[DFT (PBEsol)] ferroelectric NbLiO₃: unit-cell volume (hexagonal axes) = 315.2 Å³, number of formula units Z = 6, volume per atom = 10.51 Å³
[DFT-LDA] BaPbW2O8 (I-4): conventional cell volume (24 atoms) = 361.7 Å³
[r2SCAN meta-GGA] BaS₄O₁₃ (C2/c, no. 15): unit cell volume = 1051 Å³, number of atoms in the cell = 72
[r2SCAN meta-GGA] defect chalcopyrite Ga₂CdTe₄: unit-cell volume (14 atoms) = 460.0 Å³
[DFT-LDA] SiO₂ (I4̄, no. 82) (remark: doubtful): cell volume (24 atoms) = 340.2 Å³
[r2SCAN+rVV10] C₃₀H₂₈N₂NiS₄ (P1̄, no. 2): unit cell volume (Z = 1) = 653.9 Å³, volume per atom = 10.06 Å³
[r2SCAN meta-GGA] Pd₉Ba₂Sb₃ (C2/c, no. 15): volume of the conventional unit cell (Z = 4) = 1141 Å³
[DFT (PBE)] Pb₂TeS (P4/mmm, no. 123): unit cell volume = 111.4 Å³, number of formula units Z = 1
[SevenNet-0 (machine-learned potential)] GeTe (P6₃/mmc, no. 194): unit cell volume = 109.3 Å³, number of atoms in the cell = 4
[rMS-RPBEl] Sn₂O (P4₂/mnm, no. 136): conventional cell volume = 126.2 Å³, number of formula units Z = 2
[HSE06 hybrid DFT] Sn₂KCsO₃ (C2, no. 5): cell volume V = 682.9 Å³, number of atoms in the cell = 28
[r2SCAN meta-GGA] Pt₃SrAs (P4mm, no. 99): unit-cell volume = 96.90 Å³, number of formula units Z = 1, volume per atom = 19.38 Å³
[EAM (force field)] NiPt₂Pd (Pmmm, no. 47): cell volume V (Z = 1) = 55.28 Å³
[DFT (PBE)] SnPdDy (P6̄2m, no. 189): unit cell volume (9 atoms) = 197.9 Å³
[r2SCAN meta-GGA] Fe₂Mn₂Sm₂Ba₂O₁₁ (P4̄2m, no. 111): cell volume = 240.7 Å³, number of atoms in the cell = 19
[DFT (PBEsol)] NbTaTi₂Si₈ (Pm, no. 6): conventional cell volume = 171.5 Å³, number of formula units Z = 1, volume per atom = 14.29 Å³